Simulation summary

orthorhombic EuIrIn4 in #51 / r2SCAN meta-GGA / electronic density of states at the Fermi level N(EF) 0.41 per eV per atom
tetragonal PtAuAl2 in #99 / r2SCAN meta-GGA / electronic density of states at the Fermi level N(EF) 0.26 per eV per atom
rhombohedral Y2Fe7 in #166 / r2SCAN meta-GGA / electronic density of states at the Fermi level N(EF) 0.65 per eV per atom
hexagonal ZnGa3Al3 in #176 / r2SCAN meta-GGA / electronic density of states at the Fermi level N(EF) 0.37 per eV per atom
hexagonal Ni2SnSb in #187 / r2SCAN meta-GGA / electronic density of states at the Fermi level N(EF) 0.49 per eV per atom
triclinic VRh8Pt2 in #2 / r2SCAN meta-GGA / electronic density of states at the Fermi level N(EF) 1.25 per eV per atom
La3Mg2Zn in P4/mmm / r2SCAN meta-GGA / electronic density of states at the Fermi level N(EF) 0.97 per eV per atom
EuMgGe in Pnma / r2SCAN meta-GGA / electronic density of states at the Fermi level N(EF) 0.41 per eV per atom
tetragonal MoRhPd2 in #99 / r2SCAN meta-GGA / electronic density of states at the Fermi level N(EF) 0.81 per eV per atom
monoclinic CrCoP2 in #11 / r2SCAN meta-GGA / electronic density of states at the Fermi level N(EF) 0.54 per eV per atom
tetragonal Ta3Ge in #82 / r2SCAN meta-GGA / electronic density of states at the Fermi level N(EF) 0.61 per eV per atom
PuAuBi2 in P4/nmm / r2SCAN+rVV10 / electronic density of states at the Fermi level N(EF) 0.63 per eV per atom
tetragonal TiNbPt14 in #123 / r2SCAN meta-GGA / electronic density of states at the Fermi level N(EF) 0.89 per eV per atom
tetragonal La5Ir2Sn in #140 / r2SCAN meta-GGA / electronic density of states at the Fermi level N(EF) 0.89 per eV per atom
tetragonal BaMg6Ge2 in #123 / r2SCAN meta-GGA / electronic density of states at the Fermi level N(EF) 0.25 per eV per atom
rhombohedral RhZr3S6 in #148 / r2SCAN meta-GGA / electronic density of states at the Fermi level N(EF) 0.31 per eV per atom
rhombohedral Ti4C3P in #166 / r2SCAN meta-GGA / electronic density of states at the Fermi level N(EF) 0.22 per eV per atom
tetragonal ThSb2 in #129 / r2SCAN+rVV10 / electronic density of states at the Fermi level N(EF) 0.34 per eV per atom
tetragonal Sc3AgN in #127 / r2SCAN meta-GGA / electronic density of states at the Fermi level N(EF) 0.70 per eV per atom
tetragonal ErTi2Ga4 in #139 / r2SCAN meta-GGA / electronic density of states at the Fermi level N(EF) 0.50 per eV per atom
tetragonal AgIn5Ga4 in #123 / r2SCAN meta-GGA / electronic density of states at the Fermi level N(EF) 0.42 per eV per atom
orthorhombic La3MgNi3 in #63 / r2SCAN meta-GGA / electronic density of states at the Fermi level N(EF) 0.83 per eV per atom
tetragonal ScCoBN in #129 / r2SCAN meta-GGA / electronic density of states at the Fermi level N(EF) 0.25 per eV per atom
rhombohedral Sr3Ni2Al7 in #166 / r2SCAN meta-GGA / electronic density of states at the Fermi level N(EF) 0.52 per eV per atom